{"formula": "Li₂CoAlO₄", "sg": "C2/m", "xc": "r²SCAN+U", "magnitude of the Co quadrupole coupling constant [MHz]": 12.7, "highest zero-field quadrupole resonance frequency of the Co nuclei [MHz]": 2.69, "main component Vzz of the EFG tensor at Al [×10²¹ V/m²]": 0.59, "Al quadrupolar asymmetry parameter ηQ": 0.07, "magnitude of the Al quadrupole coupling constant [MHz]": 2.11, "highest zero-field quadrupole resonance frequency of the Al nuclei [MHz]": 0.631}
{"formula": "ScZr₂Al", "sg": "I4/mmm", "xc": "r2SCAN", "magnitude of the Zr quadrupole coupling constant [MHz]": 3.11, "highest zero-field quadrupole resonance frequency of the Zr nuclei [MHz]": 0.932, "main component Vzz of the EFG tensor at Al [×10²¹ V/m²]": 0.44, "Al quadrupolar asymmetry parameter ηQ": 0.00, "magnitude of the Al quadrupole coupling constant [MHz]": 1.57, "highest zero-field quadrupole resonance frequency of the Al nuclei [MHz]": 0.471}